Computed values

- MgZnGeO4 in P4122: r2SCAN vibrational free energy (50 K) 72 meV/atom, vibrational free energy (100 K) 71 meV/atom, vibrational free energy (200 K) 65 meV/atom, vibrational free energy (298 K) 51 meV/atom, vibrational free energy (600 K) -25 meV/atom, vibrational free energy (1000 K) -181 meV/atom
- monoclinic SnNi$_{10}$Si in C2/m, No. 12: r2SCAN density 9.062 g/cm³, mean distance to the nearest neighbour 2.454 Å, lattice constant a 7.229 Å, lattice constant b 7.166 Å, lattice constant c 5.493 Å, β of the conventional cell 109.1 °